Calculated properties

r²SCAN with spin–orbit coupling gives the zirconium niobium nickel germanide ZrNbNi2Ge4 [P4mm] a spin-only magnetisation of 0.13 T. r²SCAN with spin–orbit coupling predicts that Na6MnO4 [P63mc] has a spin-only magnetisation of 0.39 T. r²SCAN with spin–orbit coupling gives the Ta-Ni-Ir-Ga compound TaNiIrGa [I-4m2] a spin-only magnetisation of 0.21 T. r²SCAN with spin–orbit coupling predicts that the scandium cobalt boride Sc2Co21B6 [Fm-3m] has a spin-only magnetisation of 1.16 T. r²SCAN with spin–orbit coupling predicts that the magnesium cobalt phosphide Mg2Co12P7 [P-6] has a spin-only magnetisation of 0.20 T. r²SCAN with spin–orbit coupling gives the Ni-Cu-Zn compound Ni7Cu4Zn [P-1] a spin-only magnetisation of 0.29 T. r²SCAN with spin–orbit coupling predicts that RbBaMnS4 [P21/m] has a spin-only magnetisation of 0.12 T. r²SCAN with spin–orbit coupling predicts that the strontium manganese nitride Sr3MnN3 [P63/m] has a spin-only magnetisation of 0.18 T.